[r2SCAN+rVV10] cubic ZnS(111)A on top of Er2O2Se(0001): work of separation per unit area = 1.26 J m⁻², shortest interfacial contact distance = 2.05 Å, dipole-induced potential shift at the interface = 0.50 eV
[r2SCAN+rVV10] Rb2O(111) on top of RhF3(01-12), coincidence cell 2: work of separation per unit area = 1.36 J m⁻², shortest interfacial contact distance = 2.64 Å, dipole-induced potential shift at the interface = -5.97 eV
[r2SCAN+rVV10] V(110) on Y2SiO5(001) (X2 oxyorthosilicate structure) (remark: this method failed a lab check: a work of adhesion's change between two substrates): interface separation energy = 1.64 J m⁻², adhesion energy W_ad (capped at twice the metal's surface energy) = 1.64 J m⁻², wetting angle = 116 °
[r2SCAN+rVV10] P63/mmc Cr2AlC(0001) on P-6m2 TaN(10-10): work of separation per unit area = 4.02 J m⁻², shortest interfacial contact distance = 1.91 Å, contact potential across the interface = -0.78 eV